DFT-PBEsol predicts that hexagonal MgNi₃Si₂ in P6₃/mmc, hexagonal has a B0 of 139 GPa.

DFT-r2SCAN predicts that Zr2CN in P4/mmm has a phonon contribution to the Helmholtz free energy (T = 50 K) of 66 meV atom⁻¹, a phonon contribution to the Helmholtz free energy (T = 100 K) of 65 meV atom⁻¹, a phonon contribution to the Helmholtz free energy (T = 200 K) of 57 meV atom⁻¹, a phonon contribution to the Helmholtz free energy (T = 298 K) of 42 meV atom⁻¹, a phonon contribution to the Helmholtz free energy (T = 600 K) of -39 meV atom⁻¹ and a phonon contribution to the Helmholtz free energy (T = 1000 K) of -204 meV atom⁻¹.

HSE06 + SOC gives mobile electrons in monoclinic Zn₂Si₂SbAs₃ in C2, monoclinic a Seebeck coefficient (1e+18 cm⁻³ doping, 300 K) of -275 μV K⁻¹, a Seebeck coefficient (1e+19 cm⁻³ doping, 300 K) of -123 μV K⁻¹, a Seebeck coefficient (1e+20 cm⁻³ doping, 300 K) of -90 μV K⁻¹ and a Seebeck coefficient (1e+21 cm⁻³ doping, 300 K) of -42 μV K⁻¹.

DFT-r2SCAN predicts that orthorhombic thallium(I) chromate (Tl₂CrO₄) in Pnma, orthorhombic has a G of 8.4 GPa, an E-modulus of 22.9 GPa, a Poisson's ratio ν of 0.35, a D_calc of 6.93 g/cm3, a modulus of hydrostatic compression of 25.7 GPa and a Ranganathan–Ostoja-Starzewski anisotropy index of 1.3. Experimentally, Tl2CrO4 (Pnma) has a density of 6.91 g/cm³.

r²SCAN+rVV10 predicts that triclinic C₁₂H₂₈Cl₂CuN₄O₁₀ in P1̄, triclinic has an E_hull of 443 meV atom⁻¹, an atomisation energy per atom of 4.01 eV/atom and a D_calc of 1.89 g/cm3.

DFT-r2SCAN gives orthorhombic CaPtZn₂ in Cmcm, orthorhombic a formation energy from the elements of -0.66 eV/atom.

DFT-r2SCAN predicts that FeNb4C2S4 in P2/m has a minimum niobium–carbon bond distance d_min of 2.21 angstrom and a minimum iron–sulfur bond distance d_min of 2.41 angstrom.

PET-OMat-S+D3(BJ) (machine-learned potential) predicts that a neutral Cl vacancy defect in tetragonal Cs₂RhF₄Cl₂ in I4/mmm, tetragonal (36 atoms per supercell, pure elements as reference) has a formation energy E_f of 1.66 eV.

DFT-HSE06 gives rhombohedral BOYS (Sr₃Y(BO₃)₃) in R3̄, rhombohedral a volume per atom of 13.2 Å³/atom.

RPBE gives the orthorhombic Gd₂Ni₂In (010) surface in Cmmm, orthorhombic an energy of hydrogen adsorption with the revised Perdew–Burke–Ernzerhof (RPBE) functional of -0.59 eV, an energy of adsorption of CH₃ (GGA-RPBE) of 0.57 eV and a ΔE_H* − ΔE_CH₃* from RPBE of -1.16 eV.

r²SCAN+rVV10 with HSE06 band edges predicts that monolayer GeSe on Bi(01-12) (remark: this method failed a lab check: a barrier's change between two contacts, against spectra) has an n-type Schottky barrier of 1.02 eV and a p-type Schottky barrier of 0.85 eV.

DFT-r2SCAN gives monoclinic Cu₂In₂Hf₃Se₈ in C2/m, monoclinic an E_hull of 51 meV atom⁻¹, an atomisation energy per atom of 4.52 eV/atom, a D_calc of 6.93 g/cm3 and a formation energy with SOC of -1.059 eV/atom.

DFT-PBEsol gives W3V in Cmmm a volume per atom of 15.0 Å³/atom.

DFT-r2SCAN predicts that orthorhombic potassium triniobate (KNb₃O₈) in Cmcm, orthorhombic has an average self-force constant of K of 32 N/m, an average self-force constant of Nb of 578 N/m and an average self-force constant of O of 234 N/m.

DFT-HSE06 gives an Al vacancy defect in tetragonal CuZn₂AlSe₄ in I4̄2m, tetragonal a trap level Et − Ev (0/1−) of 0.82 eV, a trap depth Ec − Et (0/1−) of 1.42 eV, a trap level Et − Ev (1−/2−) of 1.02 eV, a trap depth Ec − Et (1−/2−) of 1.22 eV, a trap level Et − Ev (2−/3−) of 1.46 eV and a trap depth Ec − Et (2−/3−) of 0.78 eV.

r²SCAN with HSE06 band edges gives Li on Cd's site in CdZn3O4 in Pmn21 (in the growth that favours it most) (remark: further charges may be stable) a defect formation energy at the valence band maximum (q = 0) of 1.55 eV and a defect formation energy at the valence band maximum (q = -1) of 1.91 eV.

DFT-r2SCAN gives Ga4SnO8 in C2/m a one-dimensional rms displacement of Ga atoms at 298 K of 0.064 angstrom, a one-dimensional rms displacement of Sn atoms at 298 K of 0.060 angstrom and a one-dimensional rms displacement of O atoms at 298 K of 0.075 angstrom.

DFT-r2SCAN predicts that orthorhombic MgCuGa in Pnma, orthorhombic has an ε2^inter(0.5 eV) of 74, an ε2^inter(0.75 eV) of 71, an ε2^inter(1 eV) of 58, an ε2^inter(1.25 eV) of 40, an ε2^inter(1.5 eV) of 32 and an ε2^inter(2 eV) of 24.

DFT-HSE06 predicts that monoclinic BiNbReO₆ in Pc, monoclinic has a calculated smallest valence-to-conduction band separation at the same k-point of 1.99 eV, a D_calc of 7.82 g/cm3 and an energy relative to competing phases of 136 meV atom⁻¹.

r²SCAN, from the optical spectrum gives orthorhombic TiNb₂C in Cmmm, orthorhombic a free-carrier plasma frequency ωp of 3.71 eV.

DFT-r2SCAN predicts that hexagonal Co₆Sn₄B in P6₃/mmc, hexagonal has an EFG tensor eigenvalue Vzz for Co of -3.31 ×10²¹ V/m², a quadrupole asymmetry parameter for cobalt of 0.62, a magnitude of CQ(Co) of 33.6 MHz, a highest ν_NQR(Co) of 6.91 MHz, an EFG tensor eigenvalue Vzz for B of -0.23 ×10²¹ V/m² and a quadrupole asymmetry parameter for boron of 0.01.

DFT-HSE06 gives orthorhombic Sr₃Cu₂O₅ in Immm, orthorhombic an electronic contribution to the dielectric constant of 4.42, a refr. index of 2.10, an optical birefringence of 0.381, a reflectivity below the band gap of 0.126 and an electronic contribution to the polarizability of 17.7 Å³ per formula unit.

MACE-MPA-0 (machine-learned potential) gives tetragonal Ba₂ZrGeO₆ in P4/mmm, tetragonal a modulus of rigidity (Hill average) of 91.19 GPa, a Young's modulus E in the Hill approximation of 226.0 GPa, a single-crystal elastic constant C11 of 252.1 GPa, a single-crystal elastic constant C12 of 78.43 GPa, a single-crystal elastic constant C13 of 89.69 GPa and a single-crystal elastic constant C33 of 282.9 GPa.

r²SCAN+rVV10 predicts that Fm-3m TiN(100) on P4/nmm BaHfN2(001) (remark: this method failed a lab check: work of separation) has a separation work of 0.967 J m⁻².

DFT-r2SCAN gives monoclinic Pd₇Pt₃Cu₂ in P2/m, monoclinic a Pd 4d partial density of states at the Fermi level per eV per Pd atom of 1.25, a Pt 5d partial density of states at the Fermi level per eV per Pt atom of 1.46 and a Cu 3d partial density of states at the Fermi level per eV per Cu atom of 0.30.

DFT-PBEsol gives HfZrV2Ge2 in I4mm a lowest optical phonon frequency at Γ (imaginary shown as negative) of 114.8 cm⁻¹.

DFT-HSE06 gives Ca2YS3 in P-3m1 a lowest optical phonon frequency at Γ (imaginary shown as negative) of 119.8 cm⁻¹.

DFT-r2SCAN predicts that Zr₂Co/c-BN (001) has an interface energy of 2.90 J m⁻².

r²SCAN+rVV10 gives glassy tantalum lanthanum aluminum tellurium oxide (Ta/(Ta+La+Al+Te) = 0.21, La/(Ta+La+Al+Te) = 0.19, Al/(Ta+La+Al+Te) = 0.07) (remark: a learned potential made the glass) a material density of 5.849 g/cm3, an E-modulus of 54.735 GPa, an average cation coordination number of 5.039, a mean bond length of 2.116 angstrom and an energy of formation of -2.187 eV/atom.

DFT-HSE06 predicts that monoclinic K₂MgZrS₄ in P2/m, monoclinic has a formation energy from the elements of -1.62 eV/atom.

HSE06 + SOC gives rhombohedral SrAg₄Sb₂ in R3̄m, rhombohedral an undoped Seebeck coefficient at 600 K in the density-of-states scattering model of -1 μV K⁻¹ and an undoped Seebeck coefficient at 900 K in the density-of-states scattering model of 0 μV K⁻¹.

DFT-r2SCAN gives triclinic Mg₅Zr in P1̄, triclinic an EFG tensor eigenvalue Vzz for Zr of 4.62 ×10²¹ V/m², a quadrupole asymmetry parameter for zirconium of 0.26, a magnitude of CQ(Zr) of 19.7 MHz and a highest ν_NQR(Zr) of 5.82 MHz.